Th2N2Te in I4/mmm, no. 139 by r2SCAN+rVV10 → net moment per formula unit 0.00 μB
W2Te3Se in P3m1 by r2SCAN+rVV10 → net magnetic moment 0.00 μB/formula unit
TbYF6 in P321, no. 150 by r²SCAN (remark: 4f moments left out) → magnetic moment 0.00 μB per formula unit
La2Ni3MnGa4 in P-4m2, no. 115 by HSE (remark: another spin order may be lower) → magnetic moment per formula unit 3.97 μB
Sr2InRhO6 in Fm-3m, no. 225 by r²SCAN → magnetic moment per formula unit 2.0 μB
BaPt in Fm-3m, no. 225 by HSE → magnetic moment per formula unit 0.00 μB
K2CuP in Cmcm by r2SCAN+rVV10 → magnetic moment per formula unit 0.00 μB
LaCoSi in P4/nmm, no. 129 by DFT-LDA → magnetic moment 0.15 μB per formula unit